WSi2C3 [I-4m2]
functional: LDA
unit cell volume: 133.1 Å³
number of formula units Z: 2
volume per atom: 11.09 Å³

HfZrNi4Si4 [P4/mmm]
functional: r2SCAN
unit cell volume: 134.6 Å³
number of atoms in the cell: 10
volume per atom: 13.46 Å³

OsRbBr6 [R-3m]
functional: r2SCAN+rVV10
volume of the conventional unit cell (hexagonal axes): 755.0 Å³
number of atoms in the cell: 24
volume per atom: 31.46 Å³

K3F2Br [Immm]
functional: PET-MAD-S 1.6 (machine-learned potential)
conventional cell volume: 303.4 Å³
number of atoms in the cell: 12

Cu2AsO4 [Pnma]
functional: r2SCAN+U
volume of the conventional unit cell: 307.2 Å³
number of atoms in the cell: 28

BeMn15Ca8P16 [P1]
functional: r2SCAN
cell volume: 769.6 Å³
number of atoms in the cell: 40
volume per atom: 19.24 Å³

ZnLiNaSe2 [P3m1]
functional: PET-OMat-S (machine-learned potential)
conventional cell volume (Z = 1): 108.2 Å³

LaNiCuAl2 [P4/nmm]
functional: r2SCAN
conventional cell volume (10 atoms): 181.8 Å³

NiRb2As2 [I4/m]
functional: r2SCAN
volume of the unit cell (40 atoms): 1345 Å³

GaAgW [P4/nmm]
functional: LDA
unit cell volume (Z = 2): 92.02 Å³

PdBaO3 [P6322]
functional: HSE06
unit cell volume (10 atoms): 169.0 Å³

MgZnS2 [R3m]
functional: PET-MAD-S 1.6 (machine-learned potential)
volume of the conventional unit cell (hexagonal axes): 253.1 Å³
number of atoms in the cell: 12